First-principles data

r2SCAN gives monoclinic CaSr₂F₇ (C2/m, No. 12) a mean Bader charge (Sr) of 1.73 e, a mean Bader charge (Ca) of 1.71 e and a mean Bader charge (F) of -0.74 e.
DD-RSH-CAM gives Si on Al's site in ZnAl2S4 (Fd-3m) a transition level above valence band (+1/0) of 2.89 eV, a transition level below conduction band (+1/0) of 0.96 eV, a transition level above valence band (0/-1) of 3.16 eV and a transition level below conduction band (0/-1) of 0.70 eV.
r2SCAN gives orthorhombic ZnCo₆Fe₅ (Immm, No. 71) a field gradient Vzz (Zn) of -0.58 ×10²¹ V/m², a field gradient's asymmetry (Zn) of 0.14, a quadrupole coupling size (Zn) of 1.70 MHz and a highest NQR line (Zn) of 0.508 MHz.
r2SCAN+SOC gives hexagonal VW₂TaP₄ (P6̄m2, No. 187) an energy of formation of -0.7 eV/atom.